First-principles data

r²SCAN predicts that trigonal IrMoO₆Ru in P3m1 (under biaxial strain of +1% in the (0001) plane) has a net spin moment of 0.21 μB per atom.